Crystal	Space group	System	Method	Remark	Result	experiment
TlAg3HfS4	P-43m, #215	-	r2SCAN+rVV10 shifted to the HSE06 gap	-	onset of direct absorption at 10 per μm 3.73 eV; direct absorption at 589 nm 0.00 per μm; efficiency of an ideal solar cell 0.5 μm thick by direct absorption 0.8 %	-
MnIrO4	Cmmm, #65	-	r2SCAN+U	-	states at the Fermi level 0.21 per eV per atom	-
diamond cubic Si	-	Mn_i-Ga_Si associate	HSE06	-	transition level above valence band (+1/0) 0.89 eV; transition level below conduction band (+1/0) 0.25 eV	-
In(SeO3)(OH)	P-1	-	HSE06	-	calculated least direct gap 5.25 eV; calculated band gap with spin-orbit coupling 5.25 eV	-
Hf3ZrGa2C2	P3m1, #156	-	r2SCAN	-	density 9.996 g/cm³; mean distance to the nearest neighbour 2.437 Å; lattice constant a 3.292 Å; lattice constant c 13.99 Å; mean distance from the Ga site to its 12 nearest neighbours 3.117 Å	-
LaCuSb	P6_3mc, #186	lattice parameters set to LaPtSb values	PBEsol	doubtful	phonon-limited resistivity at 300 K 100 μΩ cm	-
MgHgGe2P4	I-4, #82	under uniaxial strain of +2.4% in the [001] direction, other dimensions fixed	PBEsol+D3	-	hole mass (harmonic mean over directions) 0.196 m_e; energy relative to the unstrained cell 3.691 meV/atom; uniaxial stress, positive in tension 2.333 GPa	-
Ba2N2At(010) surface	C2/c, #15	8.8 Å thick film	rev-vdW-DF2	doubtful: it includes the strain energy of another functional's geometry	surface energy 0.5 J/m²	-
BaMg(CO3)2	R-3c, #167	-	r2SCAN	-	bulk over shear modulus 2.62; longitudinal sound speed 5.45 km/s; transverse sound speed 2.74 km/s; mean sound speed 3.08 km/s; Debye temperature 398 K; minimum lattice thermal conductivity 1.1 W/(m K)	-
eta-AuSn4	Ccce, #68	under uniaxial strain of -0.8% in the [100] direction	PBEsol	-	lowest optical phonon at the zone centre (negative if imaginary) 32.01 cm⁻¹	-
α-GaN	-	+1% isotropic strain within the (11-20) plane	PBEsol	-	long-wavelength refractive index (mean over directions) 2.449	unstrained GaN (wurtzite, P63mc): refractive index = 2.3 (300 K)
BaSrGaGe	Amm2, #38	-	r2SCAN	-	absorption of a small sphere in water (400 to 700 nm) 15 μm²/μm³; absorption of a small sphere in water (700 to 1350 nm) 5.3 μm²/μm³	-
Rb2ZrBr5I	I4mm	-	r2SCAN	without LO-TO splitting	highest zone-center phonon 228 cm⁻¹	-
Fe4Ni5	I4/mmm, #139	j: 0.1, double counting: fixed, bands: r2scan, kelvin: 600, wavelength: 5000	r2SCAN+DMFT at 600 K with J = 0.1 eV and a fixed double counting, paramagnetic, from the conductivity under 0.5 eV	-	plasma energy of the conductivity under 0.5 eV by DMFT 6.08 eV	-
SrCu3Ti4O12	Im-3, #204	-	r2SCAN	-	mean phonon frequency (Sr) 171 cm-1; mean phonon frequency (Cu) 203 cm-1; mean phonon frequency (Ti) 273 cm-1; mean phonon frequency (O) 429 cm-1	-
Sc5PS4	Immm, #71	-	r2SCAN	-	daylight through a 10 nm film 80 %; width of hyperbolic range 0.00 eV; mean interband ε2 from 800 to 2500 nm 2.0	-